Calculated properties

With MS-PBEl, we obtain for tetragonal Cu$_{2}$YMnSe$_{4}$ (#121) (remark: another spin order may be lower) a net magnetic moment of 4.0 μB/formula unit.

With r2SCAN, we obtain for MnFe2Ni3 (Amm2) (remark: another spin order may be lower) a net moment of 11.50 μB/formula unit.

With r2SCAN, we obtain for tetragonal Na$_{2}$ReF$_{6}$ (#136) a net magnetic moment per f.u. of 3.00 μB.

With PBEsol+SOC, we obtain for rhombohedral MnMoF$_{6}$ (#148) a magnetic moment of 6.99 μB/formula unit.

Calculations on orthorhombic Na$_{4}$LiCuF$_{8}$ (#65) with r2SCAN yield a magnetic moment of 0.00 μB per formula unit.

With r2SCAN, we obtain for cubic TiW$_{7}$ (#229) a net magnetic moment of 0.00 μB per formula unit.

Calculations on orthorhombic Pb$_{2}$PtO$_{6}$ (#58) with r2SCAN yield a net moment of 0.00 μB/formula unit.

Calculations on tetragonal NaGaSe$_{2}$ (#122) with PBEsol yield a magnetic moment per formula unit of 0.00 μB.

With r2SCAN+rVV10, we obtain for monoclinic SrCdSb (#12) a net moment per formula unit of 0.00 μB.

Calculations on cubic Dy$_{4}$CoAl (#216) with r2SCAN (remark: 4f moments left out; the magnetic order is undecided) yield a total magnetic moment of 0.08 μB per formula unit.

With r2SCAN, we obtain for tetragonal Nb$_{2}$MoCo (#123) a magnetic moment of 1.33 μB per formula unit.

Calculations on CdCoMn4O8 (F-43m) with PBE+U (remark: another spin order may be lower) yield a magnetic moment per formula unit of 13.01 μB.